Simulation summary

- Pd5Zr (Cmmm, orthorhombic): r²SCAN mean atomic volume 15.7 Å^3/atom
- Cs3Pb4Cl12 (Im-3): r²SCAN+rVV10 mean atomic volume 35.8 Å^3/atom
- Zr2PdSb3 (P-4m2): optB88-vdW mean atomic volume 22.8 Å^3/atom
- V1.5Fe1.5Se4 (C2/m), random alloy: r²SCAN mean atomic volume 19.2 Å^3/atom
- LaPtGa3 (I4mm): AM05 mean atomic volume 19.6 Å^3/atom
- Fe7Mn (Fm-3m, cubic): HSE12s mean atomic volume 13.7 Å^3/atom
- AgLiCl2 (P-4m2, tetragonal): r²SCAN mean atomic volume 23.4 Å^3/atom
- HgLi2Se2 (I4/mmm, tetragonal): PET-OMat-S (machine-learned potential) mean atomic volume 24.2 Å^3/atom